Computed values

When Ba8Rh2Pd in C2/m is calculated with DFT (r2SCAN), the number of electrons per f.u. not assigned to any atom is 0.82.
We ran DFT (r2SCAN) on Sc3Au in Pnma and found that its number of electrons per f.u. not assigned to any atom is 0.53.
We ran DFT (r2SCAN) on Ba3Sr2 in R-3m and found that its number of electrons per f.u. not assigned to any atom is 0.05.
When In$_{2}$Ba$_{6}$N in Fm$\bar{3}$m, No. 225 is calculated with DFT (r2SCAN), the number of electrons per f.u. not assigned to any atom is 0.34.
When Sc5Cu2Te in I4/mcm is calculated with DFT (r2SCAN), the number of electrons per f.u. not assigned to any atom is 0.29.